DFT results

At the r2SCAN+rVV10 level, C₁₆H₄₀As₂N₂Se₆ (P1̄) shows an As 4p electron count per atom (filled states) of 2.7, a barycentre of the filled part of the As 4p band referenced to the valence band edge E_v of -3.10 eV, a N 2p electron count per atom (filled states) of 2.5, a barycentre of the filled part of the N 2p band referenced to the valence band edge E_v of -7.11 eV, a Se 4p electron count per atom (filled states) of 4.3 and a barycentre of the filled part of the Se 4p band referenced to the valence band edge E_v of -1.85 eV.